{"formula": "TiCo4Cu3", "sg": "I4/mmm", "case": "at 9 GPa", "xc": "PBEsol+DMFT", "electronic heat capacity coefficient γ [mJ/(mol K²)]": 85.60}
{"formula": "MoCr8", "sg": "I4/mmm, #139", "xc": "r2SCAN meta-GGA", "energy above hull [meV/atom]": 59, "cohesive energy [eV/atom]": 3.67, "states at Fermi level [per eV per atom]": 0.16, "unenhanced Sommerfeld coefficient [mJ/(mol K²)]": 3.51, "density [g/cm³]": 7.13}